Computed values

* orthorhombic In2Se3 (space group #44), holes: r2SCAN + spin-orbit coupling (remark: The undoped crystal's own electrons and holes change the coefficient by 10 μV/K or more up to 10¹⁸ per cm³ at 600 K and up to 10¹⁹ at 900 K, and the second set's often at heavier doping and lower temperature too. Those values, of which some even have their sign reversed, hang on the gap, and on giving electrons and holes the same relaxation time. r2SCAN usually makes a gap too narrow. HSE06 gives these bands a gap of 1.14 eV) S at carrier concentration 1e+18 cm⁻³ and T = 900 K -25 μV K⁻¹, S at carrier concentration 1e+19 cm⁻³ and T = 900 K 455 μV K⁻¹, S at carrier concentration 1e+20 cm⁻³ and T = 900 K 286 μV K⁻¹, S at carrier concentration 1e+21 cm⁻³ and T = 900 K 101 μV K⁻¹
* stannite Cu2CdSnSe4 (space group #121), conduction electrons: r2SCAN + spin-orbit coupling (remark: The undoped crystal's own electrons and holes change the coefficient by 10 μV/K or more up to 10¹⁸ per cm³ at 300 K, up to 10¹⁹ at 600 K and up to 10¹⁹ at 900 K, and the second set's often at heavier doping and lower temperature too. Those values hang on the gap, and on giving electrons and holes the same relaxation time. r2SCAN can close a real gap) S at carrier concentration 1e+18 cm⁻³ and T = 900 K -51 μV K⁻¹, S at carrier concentration 1e+19 cm⁻³ and T = 900 K -75 μV K⁻¹, S at carrier concentration 1e+20 cm⁻³ and T = 900 K -113 μV K⁻¹
* triclinic RbVO2(IO3)2 (space group #2), conduction electrons: r2SCAN + spin-orbit coupling (remark: The electrons are so heavy that they may hop rather than move in bands, which the calculation assumes) S at carrier concentration 1e+18 cm⁻³ and T = 900 K -777 μV K⁻¹, S at carrier concentration 1e+19 cm⁻³ and T = 900 K -578 μV K⁻¹, S at carrier concentration 1e+20 cm⁻³ and T = 900 K -380 μV K⁻¹, S at carrier concentration 1e+21 cm⁻³ and T = 900 K -178 μV K⁻¹
* orthorhombic Ga(NH3)F3 (space group #39), conduction electrons: HSE06 + spin-orbit coupling S at carrier concentration 1e+18 cm⁻³ and T = 900 K -555 μV K⁻¹, S at carrier concentration 1e+19 cm⁻³ and T = 900 K -358 μV K⁻¹, S at carrier concentration 1e+20 cm⁻³ and T = 900 K -172 μV K⁻¹
* alpha-CdCrO4, conduction electrons: r2SCAN + spin-orbit coupling S at carrier concentration 1e+18 cm⁻³ and T = 900 K -816 μV K⁻¹, S at carrier concentration 1e+19 cm⁻³ and T = 900 K -617 μV K⁻¹, S at carrier concentration 1e+20 cm⁻³ and T = 900 K -419 μV K⁻¹, S at carrier concentration 1e+21 cm⁻³ and T = 900 K -227 μV K⁻¹
* BaTa2O3(PO4)2 (space group R-3m), holes: HSE06 + spin-orbit coupling S at carrier concentration 1e+18 cm⁻³ and T = 900 K 822 μV K⁻¹, S at carrier concentration 1e+19 cm⁻³ and T = 900 K 624 μV K⁻¹, S at carrier concentration 1e+20 cm⁻³ and T = 900 K 426 μV K⁻¹, S at carrier concentration 1e+21 cm⁻³ and T = 900 K 226 μV K⁻¹
* ScGaO3 (space group P63cm), holes: r2SCAN + spin-orbit coupling S at carrier concentration 1e+18 cm⁻³ and T = 900 K 867 μV K⁻¹, S at carrier concentration 1e+19 cm⁻³ and T = 900 K 669 μV K⁻¹, S at carrier concentration 1e+20 cm⁻³ and T = 900 K 470 μV K⁻¹, S at carrier concentration 1e+21 cm⁻³ and T = 900 K 272 μV K⁻¹
* full-Heusler Fe2VAl, holes: r2SCAN + spin-orbit coupling (remark: The undoped crystal's own electrons and holes change the coefficient by 10 μV/K or more up to 10¹⁹ per cm³ at 300 K, up to 10²⁰ at 600 K and up to 10²⁰ at 900 K, and the second set's often at heavier doping and lower temperature too. Those values, of which some even have their sign reversed, hang on the gap, and on giving electrons and holes the same relaxation time) S at carrier concentration 1e+18 cm⁻³ and T = 900 K -63 μV K⁻¹, S at carrier concentration 1e+19 cm⁻³ and T = 900 K -52 μV K⁻¹, S at carrier concentration 1e+20 cm⁻³ and T = 900 K 65 μV K⁻¹, S at carrier concentration 1e+21 cm⁻³ and T = 900 K 190 μV K⁻¹